crystal  space group  theory  result
Al8P7As  R3m  r²SCAN  unit cell volume (hexagonal axes) 1000 Å³; number of formula units Z 3; volume per atom 20.83 Å³
AgBi3S6  P-1  LDA  unit cell volume 234.6 Å³; number of atoms in the cell 10
AuCu3Sn4  P2/m  PBEsol  cell volume (Z = 1) 155.2 Å³; volume per atom 19.39 Å³
InB3Al2N6  P3m1  SevenNet-0 (machine-learned potential)  cell volume V 107.6 Å³; number of formula units Z 1
KMg2BO3Br2  R32  HSE06  unit cell volume (hexagonal axes) 631.0 Å³; number of formula units Z 3; volume per atom 23.37 Å³
Cu2MoO4(SeO3)  P2_1/c  r2SCAN+U+rVV10  volume of the conventional unit cell (Z = 4) 586.5 Å³; volume per atom 13.33 Å³
Li9Cu5Si5  I-4  PBEsol  unit cell volume (38 atoms) 468.5 Å³
Ge3C  P3m1  PBE  volume of the unit cell (Z = 1) 71.01 Å³